Computed values

With r²SCAN, we obtain for Ge$_{3}$N$_{4}$ (space group No. 220) a largest shear thickness coupling k2 of 0.4 %, a largest clamped film e31f of 0.24 C/m² and a largest harvesting figure of 0.6 GPa.
With HSE, we obtain for C14H16N10O8S2 (space group P-1) a calculated least direct gap of 3.27 eV and a calculated band gap with spin-orbit coupling of 3.12 eV.
With r²SCAN, we obtain for TiVMn$_{2}$ (space group No. 123) a resistivity times mean free path along worst axis of 10.9 ×10⁻¹⁶ Ω m² and a spin polarisation of current of -18 %.
Calculations on V$_{5}$CrAl$_{2}$ (space group No. 139) with r²SCAN yield a states at the Fermi level of 0.58 per eV per atom.
With GGA-PBEsol, we obtain for the MnFeAl$_{2}$(100) surface (space group No. 119) (7.2 Å thick film) a work function of 4.51 eV.
Calculations on La2YCoSn (space group P4/mmm) with r²SCAN yield a states at Fermi level with spin-orbit coupling of 0.52 per eV per atom.
Calculations on (NH$_{4}$)$_{2}$MnCl$_{4}$·2H$_{2}$O (space group No. 121) with r2SCAN+U+rVV10 yield an electron density of states mass of 0.41 m_e, an effective density of conduction states at 300 K of 6.6e+18 per cm³, a distance to the next conduction band of its spin of 0.27 eV, a hole mass of 2.8 m_e, a hole density of states mass of 4.4 m_e and an effective density of valence states at 300 K of 2.3e+20 per cm³.
Calculations on Cs$_{2}$Li$_{3}$GaO$_{4}$ (space group No. 72) with r²SCAN yield a mean electron effective mass of 0.47 m_e.
With r2SCAN and r2SCAN+rVV10, we obtain for Rb$_{2}$Ba$_{3}$Cu$_{2}$Sb$_{2}$S$_{10}$ (space group No. 12) a highest polar longitudinal frequency of 414 cm-1.
Calculations on holes in Bi$_{2}$Te$_{2}$O$_{7}$ (space group No. 12) with HSE06+SOC yield a Seebeck coefficient at 300 K (doping 1e+18 per cm³) of 645 μV/K, a Seebeck coefficient at 300 K (doping 1e+19 per cm³) of 447 μV/K, a Seebeck coefficient at 300 K (doping 1e+20 per cm³) of 251 μV/K and a Seebeck coefficient at 300 K (doping 1e+21 per cm³) of 75 μV/K.
With r2SCAN+rVV10, we obtain for Rb$_{3}$PrPm$_{2}$S$_{6}$ (space group No. 12) (remark: 4f levels left out) an energy above hull of 1 meV/atom and a density of 4.21 g/cm³.
With r²SCAN, we obtain for EuOsRhSi$_{2}$ (space group No. 119) a colour CIELAB (L*) of 73, a colour CIELAB (a*) of 1, a colour CIELAB (b*) of -1 and a colour CIELAB (C*) of 2.
With r²SCAN, we obtain for ScZrIrPt (space group No. 216) a unscreened plasma energy of free electrons of 6.00 eV, a lowest plasmon of 10.24 eV, a plasmonic quality −ε1/ε2 at 633 nm of 1.1, a sunlight absorbed by an opaque piece of 37 %, a daylight through a 10 nm film of 55 % and a mean interband ε2 from 800 to 2500 nm of 28.
Calculations on La$_{5}$SbTe$_{4}$ (space group No. 139) with r2SCAN+rVV10 yield an absorption of a small sphere in water (400 to 700 nm) of 15 μm²/μm³ and an absorption of a small sphere in water (700 to 1350 nm) of 22 μm²/μm³.
With DD-r2SCANH, we obtain for C$_{6}$H$_{2}$Cl$_{2}$O$_{4}$ (space group No. 14) (biaxially strained by +2% in the (001) plane) a calculated band gap of 3.47 eV.
With r²SCAN, we obtain for SrAu7In2Si2 (space group C2/m) an interband ε2 (0.5 eV) of 63, an interband ε2 (0.75 eV) of 40, an interband ε2 (1 eV) of 35, an interband ε2 (1.25 eV) of 36, an interband ε2 (1.5 eV) of 33 and an interband ε2 (2 eV) of 20.
With r2SCAN+U, we obtain for Rb$_{3}$Ca$_{2}$PuO$_{6}$ (space group No. 12) a volume of 17.1 Å³/atom.
With RS-DDH+SOC, we obtain for CaTlO$_{6}$Br (space group No. 149) a calculated smallest direct gap of 3.309 eV.
With r²SCAN, we obtain for amorphous Ni$_{74}$B$_{26}$ (remark: a learned potential made the glass) a density of 8.24 g/cm³.
With r2SCAN+U+rVV10, we obtain for RbCoScCl$_{6}$ (space group No. 5) a mean spins with what they induce (Co) of 3 μB.
Calculations on CaCo(PO$_{4}$)$_{2}$ (space group No. 12) with r²SCAN yield a mean field temperature of 126 K, a Curie Weiss temperature of 126 K and a magnon bandwidth of 30 meV.
Calculations on Zr$_{5}$Pb$_{3}$P (space group No. 193) with r²SCAN yield a unscreened plasma energy of free electrons of 2.54 eV, a least unscreened plasma energy over polarisations of 2.20 eV, a lowest plasmon of 16.54 eV, a sunlight absorbed by an opaque piece of 48 %, a daylight through a 10 nm film of 23 % and a width of hyperbolic range of 0.00 eV.
Calculations on NaLiPbF$_{6}$ (space group No. 163) with r²SCAN yield a quadrupole coupling size (Li) of 0.043 MHz, a highest NQR line (Li) of 0.022 MHz, a field gradient Vzz (Pb) of 11.2 ×10²¹ V/m², a field gradient's asymmetry (Pb) of 0.00, a field gradient Vzz (F) of 12.9 ×10²¹ V/m² and a field gradient's asymmetry (F) of 0.23.
Calculations on Ag$_{2}$BeSiS$_{4}$ (space group No. 7) (carriers: electrons) with HSE yield a least vertical distance from the electrons' band to the next, near its edge, in HSE06, up to 5 eV of 0.62 eV.
Calculations on Fe incorporated on the Ga sublattice (Fe$_\text{Ga}$) in GaPSeS$_{3}$ (space group No. 1) with r2SCAN with HSE06 band edges (remark: further charges may be stable) yield an emission width at 300 K (electron capture at charge 0) of 0.29 eV.
Calculations on Sr$_{3}$Cu$_{2}$O$_{4}$Cl$_{2}$ (space group No. 139) with r²SCAN yield a bulk modulus of 71 GPa.
Calculations on Na$_{3}$Y(CO$_{3}$)$_{3}$ (space group No. 40) with r²SCAN yield a strongest Raman line of 1107 cm-1, a strongest Raman line percent of area of 16, a strongest Raman line efficiency of 17 ×10⁻⁹ per cm per sr, a total Raman efficiency of 110 ×10⁻⁹ per cm per sr and a mean electronic permittivity of 2.50.
Calculations on amorphous (Ta$_{2}$O$_{5}$)$_{0.65}$(Ga$_{2}$O$_{3}$)$_{0.35}$ with r2SCAN+rVV10 (remark: a learned potential made the glass) yield an electronic dielectric constant of 3.76 and a static dielectric constant of 14.8.
Calculations on Sr$_{5}$ZnP$_{4}$ (space group No. 63) (spin-paired calculation) with r²SCAN yield a formation energy of -1.17 eV/atom.
With r2SCAN+rVV10, we obtain for amorphous (TiO$_{2}$)$_{0.674}$(SiO$_{2}$)$_{0.257}$(La$_{2}$O$_{3}$)$_{0.07}$ (remark: a learned potential made the glass) a density of 3.91 g/cm³.
Calculations on a Ba-on-Sn antisite (Ba$_\text{Sn}$) in Ba$_{5}$SnTe$_{6}$ (space group No. 12) (optimal growth conditions for forming the defect) with r2SCAN+rVV10 with HSE06 band edges (remark: Its formation energy is below zero at every Fermi level, so either the crystal takes up this defect in bulk, or a competing phase that would limit it isn't listed) yield a formation energy with Fermi level at valence band top (charge 0) of -0.27 eV.
With r²SCAN, we obtain for a dilute Mn solute in TiS (space group P-6m2) (remark: it replaces Ti) a heat of solution at saturation of 1.00 eV, a change of volume of 2.0 Å³ per solute atom and a solute moment of 3.7 μB.